formula; symmetry; method; remark; net moment [μB/formula unit]
InNbO2F2; Pna21; hybrid DFT (HSE06); -; 0.00
Au₃In₂; #164; r2SCAN+rVV10; -; 0.00
Li₃Ni₅FeO₉; #44; r2SCAN+U; -; 3.00
LuYCo₂C₂; #132; DFT (r2SCAN); -; 0.00
KNaFeF₄; #38; PW91; -; 0.00
SrMg₅P₄; #164; hybrid DFT (HSE06); -; 0.00
NdTiTe₃; #11; r2SCAN+rVV10; 4f moments left out; 0.07
Cu3Si3B2; R-3; DFT (r2SCAN); -; 0.00
Sc4Ir7As6; Im-3m; DFT (r2SCAN); -; 0.00
Cs₃PtO₄; #139; r2SCAN+rVV10; -; 0.00
RbKV₂Br₈; #148; r2SCAN+U+rVV10; -; 4.00
ZrMnFe; Amm2; DFT (r2SCAN); -; 2.90
Ba₅Ga₂As; #140; DFT (r2SCAN); -; 2.27
CaPdCd₂; #62; DFT (r2SCAN); -; 0.00
Li₃V₂(PO₄)₃; #148; r2SCAN+U; -; 4.0
PtCu₂Ni₄; #2; r2SCAN+rVV10; another spin order may be lower; 2.85
Cs₄Sc₁₄S₂₁; #12; r2SCAN+rVV10; -; 0.00
Na₂HoScO₄; #10; optB86b-vdW; 4f moments left out; 0.00
CaV₂O₄; #14; r2SCAN+U; -; 0.00
Sr₆ZrO₈; #225; r2SCAN+rVV10; -; 0.00
Sc₂Pt₃Zn; #164; DFT (r2SCAN); -; 0.00